Calculated properties

| Compound | Space group | Method | Remark | Result |
|---|---|---|---|---|
| IrK2At6 | P4/mnc | r²SCAN+rVV10 | - | cell volume V 698.0 Å³; number of atoms in the cell 18 |
| AlGaNAs | P3m1 | DFT-PBE | - | cell volume V 66.41 Å³; number of atoms in the cell 4 |
| IrO2H | R3m | DFT-r2SCAN | - | cell volume V (hexagonal axes, 12 atoms) 114.0 Å³ |
| MoZrHf2Se8 | C2/m | r²SCAN+rVV10 | doubtful: the cell isn't fully relaxed | cell volume V (Z = 2) 589.9 Å³ |
| ZnNi(CN)2 | R3m | DFT-r2SCAN | - | cell volume V (hexagonal axes) 206.8 Å³; number of atoms in the cell 18 |
| ordered Mg0.5Zn0.5Cl2 | Cmmm | SevenNet-0 (machine-learned potential) | - | cell volume V 268.3 Å³; number of atoms in the cell 12 |
| Pb3CdSTe3 | Amm2 | DFT-HSE06 | - | cell volume V 529.2 Å³; number of atoms in the cell 16; volume per atom 33.07 Å³ |
| NiNbSi | Imm2 | BEEF-vdW | - | cell volume V 164.7 Å³; number of atoms in the cell 12 |
| RhIrBaC2 | I-4m2 | r²SCAN-L | - | cell volume V (10 atoms) 162.7 Å³ |
| InZr3N | Pm-3m | DFT-PBEsol | - | cell volume V 89.18 Å³; number of formula units Z 1 |
| ScLa5O9 | R3 | MACE-MPA-0 (machine-learned potential) | - | cell volume V (hexagonal axes) 727.8 Å³; number of atoms in the cell 45; volume per atom 16.17 Å³ |
| LaTiTaO6 | P-31c | SevenNet-0 (machine-learned potential) | - | cell volume V (18 atoms) 247.5 Å³; volume per atom 13.75 Å³ |
| Zn4CaGe3 | P4/mmm | DFT-r2SCAN | - | cell volume V 148.9 Å³; number of formula units Z 1 |
| MgAg2HfTe4 | I-42m | DFT-r2SCAN | - | cell volume V 535.8 Å³; number of formula units Z 2 |
| ScCo | Pm-3m | DFT-r2SCAN | - | cell volume V 30.90 Å³; number of formula units Z 1 |
| Ba2YO3Cl | P4/nmm | DFT-r2SCAN | - | cell volume V 287.1 Å³; number of formula units Z 2 |
| NbTiBiO6 | P1 | DFT-r2SCAN | - | cell volume V (18 atoms) 241.9 Å³ |
| B3 aluminum phosphide | - | DFT-PBEsol | - | cell volume V (Z = 4) 164.2 Å³ |
| CdNa4P2 | R-3m | r²SCAN+rVV10 | - | cell volume V (hexagonal axes, Z = 3) 544.7 Å³; volume per atom 25.94 Å³ |
| Au | I4/mmm | DFT-PBEsol | - | cell volume V (2 atoms) 34.88 Å³ |
| LiTiPtAl | F-43m | DFT (LDA) | - | cell volume V (Z = 4) 219.7 Å³ |
| anti-K2NiF4-type Ca4Sb2O | - | DFT-PBE | - | cell volume V (14 atoms) 363.5 Å³ |
| CoV2 | I4/mcm | DFT (LDA) | - | cell volume V (12 atoms) 142.5 Å³ |
| Sn3Zr5Li | P63/mcm | DFT-PBE | - | cell volume V 389.7 Å³; number of formula units Z 2 |